First-principles data

According to DFT-PBEsol, Nb2CoAl3 (space group Cmmm) has a D(E) averaged from about 0.2 eV below to about 0.2 eV above EF of 0.668 states/eV per atom, a spin polarization near the Fermi level of -24.42 %, a largest on-site spin moment of 0.542 μ_B, a MCA energy (positive for easy-axis anisotropy) of 0.013 meV atom⁻¹, a magnetocrystalline anisotropy constant K (K > 0 for an easy axis) of 0.139 MJ/m³ and an atomic orbital magnetic moment (most magnetic element) of 0.040 μ_B. According to DFT-r2SCAN, PdPtSi2 (space group P4mm) (+1% uniaxial strain along [100]) has a D(E) averaged from about 0.2 eV below to about 0.2 eV above EF of 0.181 states/eV per atom, a mean carrier speed at the Fermi energy of 7.634 10⁵ m/s, an elastic strain energy of 0.535 meV atom⁻¹ and a uniaxial stress (tension positive) of 1.078 GPa. At the optB86b-vdW level, LaYCu2Si2 (space group P-3m1, #164) shows a D(E) averaged from about 0.2 eV below to about 0.2 eV above EF of 0.394 states/eV per atom. According to AM05, Hf2CrAuC (space group P4/mmm, #123) (at a pressure of 4 GPa) has a D(E) averaged from about 0.2 eV below to about 0.2 eV above EF of 0.689 states/eV per atom.